| Compound | Symmetry | Theory | Total spin moment [μB per formula unit] |
|---|---|---|---|
| V4Mn3Os | Pmmm | r2SCAN | 0.65 |